Calculated properties

## hexagonal Zr5AgPb3 in P6_3/mcm, hexagonal
r2SCAN results
unit cell volume (Z = 2): 404.1 Å³

## Sc8SiSe4S3 in R-3m
r2SCAN results
unit cell volume (hexagonal axes, 48 atoms): 931.2 Å³

## orthorhombic Mg2AgPd3Zn2 in Fmmm, orthorhombic
HSE06 results
remark: doubtful: it relaxed to a cell whose proportions differ from the given one's by over 8%
unit cell volume (Z = 4): 492.2 Å³

## NaLiCu2Br4 in I222
r2SCAN results
remark: doubtful: it relaxed to a cell whose proportions differ from the given one's by over 8%
unit cell volume: 414.9 Å³
number of atoms in the cell: 16

## NbS2Br2 in C2/m
PET-OMAD-S+D3(BJ) (machine-learned potential) results
unit cell volume: 439.3 Å³
number of atoms in the cell: 20
volume per atom: 21.97 Å³

## tetragonal Cs2WZn2As4 in P4_2/mcm, tetragonal
r2SCAN+rVV10 results
unit cell volume: 501.8 Å³
number of formula units Z: 2

## cubic K4BrCl3 in Pm-3m, cubic
PET-MAD-S 1.6 (machine-learned potential) results
unit cell volume: 259.2 Å³
number of formula units Z: 1

## tetragonal Li2SnGeS4 in I-42m, tetragonal
r2SCAN results
unit cell volume: 326.7 Å³
number of formula units Z: 2

## trigonal AlGeS3 in P-31m, trigonal
vdW-DF3-opt2 results
unit cell volume: 201.7 Å³
number of formula units Z: 2
volume per atom: 20.17 Å³

## BeCdSi2As4 in I-4
r2SCAN results
unit cell volume (Z = 2): 341.9 Å³

## Ga2AlAs3 in P3m1
MACE-MPA-0 (machine-learned potential) results
unit cell volume (Z = 1): 141.3 Å³

## tetragonal GaOsO4 in I4_1md, tetragonal
r2SCAN results
unit cell volume (24 atoms): 250.1 Å³
volume per atom: 10.42 Å³

## monoclinic Mo2OBr4 in C2/m, monoclinic
r2SCAN+U+rVV10 results
unit cell volume: 348.7 Å³
number of atoms in the cell: 14
volume per atom: 24.91 Å³

## trigonal KNi2S3 in P-3m1, trigonal
r2SCAN+rVV10 results
unit cell volume: 240.0 Å³
number of formula units Z: 2

## orthorhombic YTcN2 in Pnma, orthorhombic
r2SCAN results
unit cell volume: 187.8 Å³
number of formula units Z: 4
volume per atom: 11.74 Å³

## LiZnAs in P63mc
r2SCAN results
unit cell volume: 99.48 Å³
number of atoms in the cell: 6
volume per atom: 16.58 Å³

## NiAgAl6 in P-6m2
PBE results
unit cell volume (8 atoms): 132.7 Å³

## monoclinic CaWO4 in P2/c, monoclinic
PBEsol results
unit cell volume: 152.2 Å³
number of formula units Z: 2
volume per atom: 12.68 Å³

## orthorhombic La3Ir2Ga2 in Pbcm, orthorhombic
r2SCAN results
unit cell volume (28 atoms): 659.7 Å³
volume per atom: 23.56 Å³

## hexagonal Na2CO3
PET-OMat-S (machine-learned potential) results
unit cell volume: 152.9 Å³
number of atoms in the cell: 12

## orthorhombic FeZrF6 in Immm, orthorhombic
r2SCAN+U results
unit cell volume (16 atoms): 271.2 Å³

## alpha-CuGaO2
PBEsol+D3(BJ) results
unit cell volume (hexagonal axes, 12 atoms): 131.6 Å³

## monoclinic BiAuS2 in P2/c, monoclinic
r2SCAN+rVV10 results
unit cell volume (8 atoms): 212.7 Å³

## tetragonal Al4AsPSb2 in P-42m, tetragonal
PBEsol results
unit cell volume (8 atoms): 202.2 Å³

## MnP-type IrSi in Pnma
r2SCAN results
unit cell volume: 113.0 Å³
number of formula units Z: 4

## triclinic La4Se3S5 in P1, triclinic
PBEsol results
unit cell volume (12 atoms): 278.4 Å³

## tetragonal BaCa5Ga2O2 in I4/mmm, tetragonal
r2SCAN results
unit cell volume (20 atoms): 465.7 Å³
volume per atom: 23.28 Å³

## monoclinic PtAg3 in C2/m, monoclinic
r2SCAN+SOC results
unit cell volume: 132.8 Å³
number of formula units Z: 2

## hexagonal MoWS4 in P-6m2, hexagonal
rev-vdW-DF2 results
unit cell volume: 107.6 Å³
number of formula units Z: 1

## orthorhombic ErIrGe in Pnma, orthorhombic
PBE results
unit cell volume (Z = 4): 222.6 Å³

## orthorhombic Cs2CoS2 in Ibam, orthorhombic
r2SCAN results
unit cell volume: 634.4 Å³
number of formula units Z: 4
volume per atom: 31.72 Å³

## monoclinic PdSe2O5 in C2/c, monoclinic
r2SCAN+rVV10 results
unit cell volume (32 atoms): 458.9 Å³
volume per atom: 14.34 Å³